Calculated properties

CuIr$_2$Pt [P4/mmm] by PBEsol => lowest zone-centre optic mode frequency (negative when imaginary) 90.19 1/cm, phonon-induced electrical resistivity parallel to the basal plane at 300 K 7.541 uOhm cm, phonon-induced electrical resistivity in the c direction at 300 K 9.380 uOhm cm, electron-phonon interaction constant lambda 0.326, electron mean free path at 300 K 7.785 nm
Cr2RuN [R3m] by r²SCAN => electric field gradient (EFG) V$_{zz}$ at ruthenium nuclei -3.06 ×10²¹ V/m², Ru quadrupolar asymmetry parameter η$_Q$ 0.71, Ru quadrupolar coupling constant C$_Q$ (absolute value) 34.0 MHz, highest NQR transition frequency for Ru 9.44 MHz, electric field gradient (EFG) V$_{zz}$ at nitrogen nuclei 0.67 ×10²¹ V/m², N quadrupolar asymmetry parameter η$_Q$ 0.13
Zr$_5$C$_3$As$_2$ [R$\bar{3}$m] by r²SCAN => imaginary dielectric function ε$_2$ (interband only) at 0.5 eV 14, imaginary dielectric function ε$_2$ (interband only) at 0.75 eV 9.2, imaginary dielectric function ε$_2$ (interband only) at 1 eV 8.4, imaginary dielectric function ε$_2$ (interband only) at 1.25 eV 11, imaginary dielectric function ε$_2$ (interband only) at 1.5 eV 15, imaginary dielectric function ε$_2$ (interband only) at 2 eV 17
CrBaCsH$_6$ [P3m1] by r²SCAN => electron density-of-states effective mass 1.8 m0, effective DOS N$_c$ (T = 300 K) 6e+19 cm⁻³, energy separation to the next conduction band of the same spin 0.30 eV, effective hole mass 42 m0, effective hole mass for density of states calculations 23 m0, effective valence band density of states (300 K) 2.8e+21 cm⁻³